| Formula | Symmetry | Case | Theory | Electronic heat capacity coefficient γ [mJ/(mol K²)] |
|---|---|---|---|---|
| hexagonal Co3N | P6322 | - | PBEsol+DMFT | 44.84 |
| rhombohedral RuCo2Ni2 | R-3m | - | PBEsol+DMFT | 61.45 |
| tetragonal TiTaSi | I4/mmm | - | PBEsol+DMFT | 4.080 |
| tetragonal ordered W0.5Mo0.5Si | P4mm | - | PBEsol+DMFT | 1.344 |
| HfNiAuSi2 | I-4m2 | - | PBEsol+DMFT | 4.255 |
| trigonal LaZrCo2Ge2 | P-3m1 | - | PBEsol+DMFT | 13.080 |
| tetragonal Pt8NiPd | P4/m | ε_biax = -1.6% in the (001) plane | PBEsol+DMFT | 47.13 |
| trigonal CrWOs6 | P-3m1 | - | PBEsol+DMFT | 15.968 |